Computed values

* Ba3CrPu2O9 in P-3m1, No. 164: r²SCAN electron density of states mass 7.4 m_e, effective density of conduction states at 300 K 5.1e+20 per cm³, distance to the next conduction band of its spin 0.02 eV, distance to the conduction bottom of the other spin 1.09 eV, hole mass 11 m_e, hole density of states mass 7.9 m_e